Computed values

crystal; symmetry; theory; remark; result
Cl3CrF3La; No. 42; RS-DDH; another spin order may be lower; net magnetic moment per f.u. 3.00 Bohr magnetons
Ba2Hf3O8; No. 12; r2SCANh; -; total spin moment 0.00 μB per formula unit
Ti2Si3C3Sn2; R3m; LDA; -; magnetic moment 0.49 μB/formula unit
AlPO4; P63; r²SCAN; -; net magnetic moment per f.u. 0.00 Bohr magnetons
Fe2SbTe; No. 187; HSE06; other calculations of this phase find no net moment; magnetic moment 4.49 μB/formula unit
AsB2Mg2PdRh4; No. 127; r²SCAN; -; net moment 0.00 μB/formula unit
Fe6In6Mg; No. 191; PBE; another spin order may be lower; total spin moment 12.80 μB/formula unit
CoCrLi2S4; No. 12; r²SCAN; -; magnetic moment 0.00 μB/formula unit